Calculated properties

Formula & Symmetry & Theory & Re(ε) at 633 nm & Imaginary permittivity ε″ at 633 nm \\
\hline
Sr2PdO4 & I4/mmm & r2SCAN & 2.3 & 3.2 \\
CuAu5In2 & Pbam & r2SCAN & -16 & 14 \\
La4Ni3Pt & Pmm2 & r2SCAN & -2.2 & 21 \\
W2Ir9Pt & P4/mmm & r2SCAN & -5.1 & 48 \\
Zn2Ga4Al & R-3m & r2SCAN & -56 & 18 \\
Hf2Al3Si2 & C2/m & r2SCAN & 2.7 & 24 \\
La3HfP4 & Cmmm & r2SCAN & 9.4 & 8.5 \\
diiron silicide & P-62m & r2SCAN & -4.8 & 27 \\